First-principles data

Crystal & Symmetry & Method & Magnetic moment per formula unit [μB] \\
\hline
rhombohedral Cd2TeS & R3m, #160 & HSE06+D3 & 0.00 \\